With DFT (r2SCAN), we obtain for NH4ZnBP2O8 in P-1 an rms displacement of P along the a axis at 298 K of 0.082 Å, a P rms displacement from equilibrium along b, ⟨u_b²⟩^(1/2), at 298 K of 0.090 Å, an rms displacement of P along c at 298 K of 0.089 Å, an rms displacement of O along the a axis at 298 K of 0.107 Å, an O rms displacement from equilibrium along b, ⟨u_b²⟩^(1/2), at 298 K of 0.108 Å and an rms displacement of O along c at 298 K of 0.111 Å.
Calculations on hexagonal Nb3Te4 (10-10) deposited on tetragonal CuBSe2 (101) with r2SCAN+rVV10 with HSE06 band edges (remark: this method failed a lab check: a barrier's change between two metals on one substrate) yield an n-type SBH of 1.55 eV and a p-type SBH of 0.799 eV.
With DFT-LDA, we obtain for mercurous sulfate in P2/c, #13 (-2.4% strain along the [010] axis, no transverse cell relaxation) a calculated lowest direct bandgap of 2.448 eV.
With r2SCAN+rVV10, we obtain for orthorhombic PtGe2 (010) on orthorhombic As2SO6 (001) (remark: this method failed a lab check: work of separation) an ideal work of separation (W_sep) of 0.30 J/m2.
Calculations on In3MgN4 in P-43m, #215 with r2SCAN+rVV10 yield a mean atomic volume of 15 Å³ per atom.
With r2SCAN+rVV10, we obtain for MgPTe3 in C2/m, #12 an average on-site force constant of Mg of 59 N/m, an average on-site force constant of P of 220 N/m and an average on-site force constant of Te of 93 N/m.
With DFT (r2SCAN), we obtain for Ga2AuSc in Cmcm, #63 a single-crystal elastic constant C11 of 187 GPa, a single-crystal elastic constant C12 of 72.4 GPa, a single-crystal elastic constant C13 of 92.8 GPa, a single-crystal elastic constant C22 of 190 GPa, a single-crystal elastic constant C23 of 65.6 GPa and a single-crystal elastic constant C33 of 151 GPa.
Calculations on SrNiOsO6 in P312 with r2SCAN+U yield a magnitude of the Ni spin magnetic moment with spin-orbit coupling of 1.62 μ_B and a total spin magnetic moment with spin-orbit coupling of 1.99 μB per formula unit.
Calculations on PbY2O in I-42d, #122 with hybrid DFT (HSE06) yield a calculated energy band gap of 0.2 eV.
With DFT (r2SCAN), we obtain for Ni2MgLa in Pnma, #62 an ε′(633 nm) of -3.3 and an imaginary part of the dielectric constant at a wavelength of 633 nm of 22.
With the Boltzmann equation for a metal (on r2SCAN's electron-phonon coupling, with PBEsol's spin-orbit correction), we obtain for SnZrGe in Cmcm, #63 an electron mean free path λ at 300 K (r2SCAN, with any SOC correction) of 8.4 nm, a resistivity due to phonon scattering at 300 K, calculated with the r2SCAN functional and any correction for spin-orbit interaction of 46.05 uOhm cm, a r2SCAN square-wire resistivity ρ (w = 8 nm, T = 300 K, any SOC correction included) of 60.7 uOhm cm, an electron Drude lifetime τD at T = 300 K from r2SCAN, with spin–orbit correction if any of 12.9 fs, a resistivity anisotropy ρ_max/ρ_min of 4.10 and a smallest principal value of the phonon-limited resistivity tensor at 300 K of 33.74 uOhm cm.
With r2SCAN shifted to the HSE06 gap, we obtain for La2RaH8 in Immm, #71 a long-wavelength refractive index of 2.36, a high-frequency relative permittivity of 5.58, a n(589 nm) of 2.56, a Δn(λ → ∞) of 0.086, a double refraction for 589 nm light of 0.166 and a direct absorption edge (α = 1 μm⁻¹) of 2.93 eV.